Calculated properties

## TmIr (space group Pm-3m)
DFT (r2SCAN) results
size of the spin moment μ_S per iridium atom with spin-orbit interaction, neglecting 4f moments: 0.16 Bohr magnetons
total m_s (with SOC, excl. 4f): 0.11 μB per formula unit